DFT results

compound, space group, method, result
orthorhombic MnAsS, "Pmn2_1, no. 31", r2SCAN, S 3p PDOS per atom integrated over occupied states 4.7; band center ε_3p − E_F of occupied S states -4.62 eV
rhombohedral Cu3VSeS3, "R3m, no. 160", r2SCAN, n (E ⊥ c) 2.655; refractive index for polarisation parallel to the c-axis 2.670